Computed values

Task: estimate the r2SCAN meta-GGA result for TaVO5 in Cmcm.
Answer: volume of the unit cell (28 atoms) 444.1 Å³ and volume per atom 15.86 Å³

Task: estimate the r2SCAN meta-GGA result for shandite-type Pd3Pb2Se2.
Answer: volume of the unit cell (hexagonal axes, 21 atoms) 456.3 Å³

Task: estimate the r2SCAN meta-GGA result for KCrH3 in Pm-3m.
Answer: volume of the unit cell (Z = 1) 58.72 Å³ and volume per atom 11.74 Å³

Task: estimate the r2SCAN+rVV10 result for cubic cesium potassium antimonide.
Answer: volume of the unit cell (16 atoms) 624.5 Å³

Q: What does DFT (PBEsol) give for SrCu2S2 in P-3m1?
A: The volume of the unit cell is 89.51 Å³, the number of atoms in the cell is 5 and the volume per atom is 17.90 Å³.

Q: What does r2SCAN meta-GGA give for cubic perovskite BaNbO3?
A: The volume of the unit cell is 68.89 Å³ and the number of atoms in the cell is 5.

Task: estimate the MACE-MPA-0 (machine-learned potential) result for Hf2N2O in I4/mmm.
Answer: volume of the unit cell (Z = 2) 175.4 Å³

Q: What does EAM (force field) give for Ti3MoCu3 in R3m?
A: The volume of the unit cell (hexagonal axes, Z = 3) is 326.2 Å³ and the volume per atom is 15.53 Å³.

Task: estimate the r2SCAN meta-GGA result for SrPdInF in P4/nmm.
Answer: volume of the unit cell 172.5 Å³ and number of formula units Z 2

Task: estimate the r2SCAN meta-GGA result for Cu2InAlSe4 in Fmm2.
Answer: volume of the unit cell 735.9 Å³ and number of formula units Z 4

Q: What does r2SCAN meta-GGA give for HgZn4S4Se in Imm2?
A: The volume of the unit cell (20 atoms) is 427.2 Å³.

Task: estimate the r2SCAN meta-GGA result for Mg2Cu3Al in P63/mmc.
Answer: volume of the unit cell 175.1 Å³ and number of atoms in the cell 12

Task: estimate the BEEF-vdW result for YScGe in I4/mmm.
Answer: volume of the unit cell 279.6 Å³ and number of atoms in the cell 12

Task: estimate the r2SCAN meta-GGA result for KCd2TlSn in P4/nmm.
Answer: volume of the unit cell 297.4 Å³, number of atoms in the cell 10 and volume per atom 29.74 Å³

Task: estimate the r2SCAN meta-GGA result for thorium sesquicarbide in I-43d.
Answer: volume of the unit cell (40 atoms) 629.2 Å³ and volume per atom 15.73 Å³

Q: What does SevenNet-0 (machine-learned potential) give for ZrAs in R3m?
A: The volume of the unit cell (hexagonal axes, Z = 6) is 249.0 Å³ and the volume per atom is 20.75 Å³.